Simulation summary

the study of a defect (r²SCAN, against HSE06's band edges) run on Cu2Al2Se3S [C2], Cr on Al's site finished: defect's formation energy in mid-gap, under the growth that favours it = 0.99 eV
r2SCAN run on (113)-oriented Ca5Hg6O11 surface [Cmcm, orthorhombic] (remark: may be polar) finished: surface energy = 0.7 J/m²
r2SCAN run on Be2C [Fm-3m, cubic] finished: elastic constant (C11) = 606 GPa, elastic constant (C12) = 7.5 GPa, elastic constant (C44) = 211 GPa
r2SCAN run on KIrO3 [Pn-3] finished: shear modulus = 48.0 GPa, Young's modulus = 125 GPa, Poisson ratio = 0.30, density = 6.58 g/cm³, hydrostatic bulk modulus = 103 GPa, universal anisotropy index = 0.23 [observed: density = 6.5 g/cm³ (KSbO3 type)]
r2SCAN run on Mg3Ag3AuZn2 [P-62m, hexagonal] finished: field gradient Vzz (Mg) = -0.94 ×10²¹ V/m², field gradient's asymmetry (Mg) = 0.49, quadrupole coupling size (Mg) = 4.54 MHz, highest NQR line (Mg) = 1.30 MHz, field gradient Vzz (Ag) = -2.54 ×10²¹ V/m²
r2SCAN run on K3PmSm2O6 [C2/m, monoclinic] finished: electron mass (at 13° from a) = 0.70 m_e, electron mass (across that direction) = 0.69 m_e
r²SCAN with HSE06 band edges run on RbZn(HSeO3)2Cl [P2/c, monoclinic], substitutional fluorine on the oxygen site, site 4g at 0.03 0.22 0.93, in the growth that favours it most finished: formation energy with Fermi level at valence band top (charge +1) = -1.37 eV, formation energy with Fermi level at valence band top (charge 0) = 1.19 eV, formation energy with Fermi level at valence band top (charge -1) = 4.51 eV
r²SCAN+U run on Cs2RbNpCl6 [P21/c, monoclinic] finished: sizes of spin moments (with spin-orbit coupling, Np) = 3.58 μB, net spin moment (with spin-orbit coupling) = 3.88 μB per formula unit